Computed values

Te in I41/amd; GGA-PBE; formation energy from the elements 0.22 eV/atom [experiment: Te (amorphous): formation enthalpy 2.7 kcal/mol (298 K)]
InNaCl2F2 in P2/c; r2SCAN+rVV10; computed direct gap Eg^dir 4.13 eV
ScTiN2 in Fd-3m; r²SCAN; photon-energy span of the optically clear window above the lowest-lying plasmon mode 0.00 eV; hyperbolic bandwidth 0.00 eV; metric chroma (C*) 7; CIE 1976 lightness (L*) 51; redness (a*) -7; b* color value (+ yellow, − blue) 0.00
rock-salt ZrC; GGA-PBEsol; bulk modulus 237 GPa [experiment: bulk modulus 223 GPa (rock salt, single crystal, from measured single-crystal elastic constants)]